{"compound": "thallium zinc beryllium telluride TlZn3Be8Te12", "space_group": "P1, #1", "method": "r2SCANh", "magnetic moment [μB/formula unit]": 0.00}